1. Cl_i at the Al(001)/Ge(001) interface, areal density 1.55 × 10¹⁴ cm⁻²: HSE06 (remark: another sort of site lies lower; a lone dopant may differ; an idealized interface; the same calculation in r2SCAN failed its lab check) solute energy difference (aluminum interior minus germanium interior) 0.41 eV, ΔSBH for electrons (doped − undoped) 0.09 eV